Calculated properties

Crystal; Symmetry; Theory; Compression modulus [GPa]
PdIrMg2; P4/mmm; DFT (r2SCAN); 128
Tl3Ba; Cmcm; DFT (r2SCAN); 30
zirconium tin carbide MAX phase; P6_3/mmc; r2SCAN+rVV10; 140
Pd5MgY4; P4/mmm; DFT (r2SCAN); 97
InAlSe3; Cc; DFT (PBEsol); 29
C8H16O5Sn; C2/c; r2SCAN+rVV10; 21
CdCu2SiS2Se2; Fmm2; DFT (PBEsol); 76
Sr32TaV7N32; P1; DFT (r2SCAN); 68
Sr2Si3Ge; Pmm2; DFT (PBEsol); 49
CoNi3; P6_3/mmc; DFT (r2SCAN); 221
AgBi2Se3Cl; P21/m; r2SCAN+rVV10; 50
Ti3Ir2NiIn2Al; Amm2; PET-OMat-S (machine-learned potential); 142
Ti4CrMnInSb; Pmm2; DFT (r2SCAN); 95
AgRhSr; Imma; DFT (r2SCAN); 84
Be4LiNa3Sb4; I4mm; DFT (PBEsol); 33
PdMgY4; F-43m; DFT (r2SCAN); 51
AuRbSe; Cmcm; r2SCAN+rVV10; 19
PdCo4Mn; P2/m; SevenNet-l3i5 (machine-learned potential); 122
LaBa3B24; P4/mmm; DFT (r2SCAN); 159
GaPt2NiSb2; P6_3/mmc; DFT (r2SCAN); 143
Ga2Mg2Sr; I4/mmm; DFT (r2SCAN); 45
V2Zn2CuO8; P-1; r2SCAN+U; 83
Rh2Ca2Ge; C2/c; DFT (r2SCAN); 81
lithium aluminum nitride (Li3AlN2); Ia-3; DFT (r2SCAN); 112